{"formula": "AcCrPuO6", "sg": "P-31c", "xc": "r²SCAN", "volume magnetization μ_0M [T]": 0.44}
{"formula": "BaCa3Pt", "sg": "I4mm", "xc": "r²SCAN+rVV10", "exfoliation energy per unit area [meV/Å^2]": 63.8, "layer exfoliation energy (ΔE_exf) [meV atom⁻¹]": 418, "single-layer electronic density of states at the Fermi energy [per eV per atom]": 0.35, "electrostatic potential step across the monolayer [eV]": 0.29, "overall nucleus-to-nucleus thickness of the 2D sheet [Å]": 5.76}
{"formula": "Ag2CdSiSe4", "sg": "I-42m", "xc": "r²SCAN+rVV10", "incompressibility [GPa]": 58}
{"formula": "Ba2Ge", "sg": "Pnma", "case": "at 300 K", "xc": "r²SCAN", "size of cubic forces relative to harmonic forces in per cent for classical thermal motion": 21, "percentage contribution of four-phonon processes to the scattering of heat-carrying phonons": 10, "percentage contribution of tunneling to thermal conductivity": 15}
{"formula": "wurtzite indium arsenide", "xc": "r²SCAN+rVV10", "mass-specific heat capacity at 300 K [J/g·K]": 0.251}
{"formula": "CuInSeS", "sg": "I2_12_12_1", "case": "neutral vacancy on the selenium sublattice (V_Se), Se-rich", "xc": "r²SCAN", "unrelaxed formation energy E_f [eV]": 3.27, "net magnetic moment change Δμ [Bohr magnetons]": 0.0}
{"formula": "HfZrSi2As2", "sg": "P4mm", "case": "on the lattice of HfZrGe2As2", "xc": "vdW-DF-cx", "remark": "doubtful", "DOS near E_F (about ±0.2 eV) [states/eV per atom]": 0.362}
{"formula": "ordered Ba0.5Sr0.5Te", "sg": "P4/mmm", "xc": "r²SCAN+rVV10", "rms vibrational amplitude of barium along a single axis at T = 0 K [Å]": 0.040, "rms vibrational amplitude of strontium along a single axis at T = 0 K [Å]": 0.048, "rms vibrational amplitude of tellurium along a single axis at T = 0 K [Å]": 0.042}
{"formula": "TiVCrC", "sg": "P4/nmm", "case": "(110)-oriented surface", "xc": "r²SCAN", "surface energy per unit area [J m⁻²]": 2.23}
{"formula": "barium hexafluoronickelate(IV)", "sg": "R-3m", "xc": "r²SCAN+U", "hull distance [meV atom⁻¹]": 0.0, "calculated density [g/cm^3]": 4.78}
{"formula": "BeMg3Te4", "sg": "Cm", "xc": "PBEsol", "remark": "without LO-TO splitting", "highest-frequency Γ mode without LO–TO splitting [cm-1]": 437}
{"formula": "K4ThO4", "sg": "C2/m", "xc": "r²SCAN", "LTC in the direction of easiest heat flow at 300 K from the phonon Boltzmann equation at the r2SCAN level [W m-1 K-1]": 6.02}